Formula & Symmetry & System & Functional & Result \\
\hline
CrVMoO7 & P-1, triclinic & neutral vanadium-site vacancy & r²SCAN+U & net moment change per monovacancy (ΔM_vac) 1 Bohr magnetons \\
ScSe2 & C2/m, monoclinic & at a temperature of 300 K & r2SCAN & median mean free path Λ of thermal energy carriers 30 nm; median velocity of the phonons responsible for heat conduction 2.2 km/s; median phonon lifetime (heat-carrying modes) 14 ps \\
NbW3TiC5 & P3m1, trigonal & - & PBEsol & softest optical mode frequency at q = 0 (negative if unstable) 75.26 cm^-1 \\
Li2MnCrF6 & P1, triclinic & - & r²SCAN+U & effective mass of electrons at an angle of 14° to the crystallographic c axis 7.9 mₑ; electron effective mass along a direction 15° from [100] 12 mₑ \\
Na2TlCl3 & Pmc21, orthorhombic & - & r²SCAN+rVV10 & mean atoms-in-molecules (AIM) basin volume for Na 9.3 Å³; mean atoms-in-molecules (AIM) basin volume for Tl 30.2 Å³; mean atoms-in-molecules (AIM) basin volume for Cl 33.6 Å³ \\
RbMgMnBr5 & C2/c, monoclinic & - & r²SCAN+U+rVV10 & m*_h (12° off [101]) 4.2 mₑ; m*_h (8° off [10−1]) 9.9 mₑ \\
PbAl(OH)2F3 & P-1, triclinic & - & r²SCAN+rVV10 & calculated min. direct gap 5.24 eV; calculated E_g^SOC 4.58 eV \\
BiP3O9 & P21/c & holes & r²SCAN+SOC & (PF/τ)_max (300 K) 6.2 ×10¹⁰ W/(m K² s); (PF/τ)_max (600 K) 9.3 ×10¹⁰ W/(m K² s); (PF/τ)_max (900 K) 9.6 ×10¹⁰ W/(m K² s) \\
CaNbSi2O7 & C2 & - & r2SCAN & rigidity modulus 62.3 GPa; elastic modulus (E) 165 GPa; lateral contraction ratio ν 0.32; ρ_calc 3.75 g/cm³; hydrostatic bulk modulus 151 GPa; universal anisotropy index (5G_V/G_R + K_V/K_R − 6) 1.5 \\
Cs2ReOCl5 & I4mm, tetragonal & - & r²SCAN+rVV10 shifted to the HSE06 gap & calculated optical absorption onset relative to E_g 1.99 eV; energy at which direct absorption first reaches 10 per micrometre 4.37 eV; direct absorption coefficient at 589 nm 0.00 per μm; maximum theoretical PV efficiency for a 0.5-micrometer-thick absorber (direct absorption only) 3.4 % \\
BaSrPt4Sn2 & P-6m2, hexagonal & - & r2SCAN & ρ × λ (worst axis) 118 ×10⁻¹⁶ Ω m² \\
chalcopyrite MgSiP2 & - & - & r2SCAN & specific heat capacity at 300 K 0.727 J g⁻¹ K⁻¹ \\